First-principles data

## C4H14F5N2Sc (space group Ibam, #72)
r2SCAN+rVV10 results
c_v at 298 K: 1.14 kJ/(kg K)